We ran PBEsol+DMFT on a (110) film of TiAu2Al (about 9 Å thick, with Tl for the outermost Al) and found that its Sommerfeld coefficient γ is 8.868 mJ/(mol K²).

When ZrNiGe (Pnma, orthorhombic) (+1% strain applied along the [100] axis) is calculated with PBEsol+DMFT, the Sommerfeld coefficient γ is 1.746 mJ/(mol K²).

We ran PBEsol+DMFT on VGe2 (I4/mmm, tetragonal) and found that its Sommerfeld coefficient γ is 3.660 mJ/(mol K²).

We ran PBEsol+DMFT on Al4Ni (C2/m, monoclinic) and found that its Sommerfeld coefficient γ is 4.160 mJ/(mol K²).

We ran PBEsol+DMFT on RhNi3Cu4 (I4/mmm, tetragonal) (pressurized to 15 GPa) and found that its Sommerfeld coefficient γ is 57.800 mJ/(mol K²).

We ran PBEsol+DMFT on Co6Ga5Ge (Cmmm, orthorhombic) and found that its Sommerfeld coefficient γ is 53.20 mJ/(mol K²).

When Sr2CuZnO4 (P4/mmm, tetragonal) (ε_biax = -1% in the (001) plane) is calculated with PBEsol+DMFT, the Sommerfeld coefficient γ is 5.056 mJ/(mol K²).

We ran PBEsol+DMFT on VSnS3Se (Pm, monoclinic) and found that its Sommerfeld coefficient γ is 26.298 mJ/(mol K²).